Calculated properties

Sr2MgAs2 [Cmc2_1, orthorhombic] / r²SCAN+rVV10 and r²SCAN / Frohlich constant for electrons: 0.953 / polaron binding energy for electrons: 25 meV / electron-polaron mass m_pol: 0.44 m0 / Fröhlich polaron coupling constant for holes: 1.26 / E_bind of the hole polaron: 33 meV / hole polaron effective mass: 0.88 m0
Ba2Cu2Cd2S5 [C2/m, monoclinic] / r2SCAN meta-GGA / Frohlich constant for electrons: 1.18 / polaron binding energy for electrons: 30 meV / electron-polaron mass m_pol: 0.34 m0 / Fröhlich polaron coupling constant for holes: 2.08 / E_bind of the hole polaron: 55 meV / hole polaron effective mass: 1.4 m0
ordered AgIn0.5Al0.5Se2 [I-4, tetragonal] / r²SCAN+rVV10 and r²SCAN / Frohlich constant for electrons: 0.326 / polaron binding energy for electrons: 8.5 meV / electron-polaron mass m_pol: 0.13 m0 / Fröhlich polaron coupling constant for holes: 0.784 / E_bind of the hole polaron: 20 meV / mean LO phonon frequency ωLO: 26 meV
alpha-BeH2 [Ibam] / r2SCAN meta-GGA / Frohlich constant for electrons: 0.757 / polaron binding energy for electrons: 122 meV / electron-polaron mass m_pol: 0.65 m0 / mean LO phonon frequency ωLO: 160 meV
rubidium tetrachloroaurate [C2/c, monoclinic] / r²SCAN+rVV10 and r²SCAN / Frohlich constant for electrons: 8.66 / mean LO phonon frequency ωLO: 13 meV
platinum tetrafluoride [Fdd2, orthorhombic] / r2SCAN meta-GGA / Frohlich constant for electrons: 1.86 / polaron binding energy for electrons: 115 meV / electron-polaron mass m_pol: 7.7 m0 / Fröhlich polaron coupling constant for holes: 2.91 / mean LO phonon frequency ωLO: 60 meV
BaAg2GeSe4 [I222, orthorhombic] / r²SCAN+rVV10 and r²SCAN / Frohlich constant for electrons: 1.13 / polaron binding energy for electrons: 19 meV / electron-polaron mass m_pol: 0.52 m0 / Fröhlich polaron coupling constant for holes: 1.05 / E_bind of the hole polaron: 18 meV / hole polaron effective mass: 0.44 m0
ordered Sn0.875Ge0.125O2 [Immm, orthorhombic] / r2SCAN meta-GGA / Frohlich constant for electrons: 1.04 / polaron binding energy for electrons: 76 meV / electron-polaron mass m_pol: 0.27 m0 / Fröhlich polaron coupling constant for holes: 2.73 / E_bind of the hole polaron: 205 meV / hole polaron effective mass: 2.7 m0
SrGa2Te4 [I422] / r²SCAN+rVV10 and r²SCAN / Frohlich constant for electrons: 0.525 / polaron binding energy for electrons: 10 meV / electron-polaron mass m_pol: 0.23 m0 / Fröhlich polaron coupling constant for holes: 0.757 / E_bind of the hole polaron: 15 meV / hole polaron effective mass: 0.36 m0
VBO4 [I-4, tetragonal] / r2SCAN meta-GGA / Frohlich constant for electrons: 3.50 / Fröhlich polaron coupling constant for holes: 3.16 / mean LO phonon frequency ωLO: 128 meV
Sr3Y(BO3)3 [R-3] / r2SCAN meta-GGA / Frohlich constant for electrons: 3.03 / polaron binding energy for electrons: 170 meV / electron-polaron mass m_pol: 1.1 m0 / Fröhlich polaron coupling constant for holes: 11.7 / mean LO phonon frequency ωLO: 53 meV
silicon phosphide [C2/m, monoclinic] / r²SCAN+rVV10 and r²SCAN / Frohlich constant for electrons: 0.113 / polaron binding energy for electrons: 5.9 meV / electron-polaron mass m_pol: 0.47 m0 / Fröhlich polaron coupling constant for holes: 0.164 / E_bind of the hole polaron: 8.7 meV / mean LO phonon frequency ωLO: 53 meV
magnesium pyrovanadate [P-1, triclinic] / r2SCAN meta-GGA / Frohlich constant for electrons: 8.93 / mean LO phonon frequency ωLO: 70 meV
ordered Zr0.5Ti0.5O2 [I4_1/a, tetragonal] / r2SCAN meta-GGA / Frohlich constant for electrons: 4.25 / polaron binding energy for electrons: 337 meV / Fröhlich polaron coupling constant for holes: 2.95 / E_bind of the hole polaron: 231 meV / hole polaron effective mass: 3.8 m0 / mean LO phonon frequency ωLO: 75 meV
sodium tetrathiostannate [P-42_1c, tetragonal] / r2SCAN meta-GGA / Frohlich constant for electrons: 1.69 / polaron binding energy for electrons: 55 meV / electron-polaron mass m_pol: 0.49 m0 / Fröhlich polaron coupling constant for holes: 3.24 / E_bind of the hole polaron: 108 meV / hole polaron effective mass: 2.7 m0
NaInP2O7 [P2_1/c, monoclinic] / r2SCAN meta-GGA / Frohlich constant for electrons: 2.97 / polaron binding energy for electrons: 166 meV / electron-polaron mass m_pol: 0.92 m0 / Fröhlich polaron coupling constant for holes: 8.23 / mean LO phonon frequency ωLO: 54 meV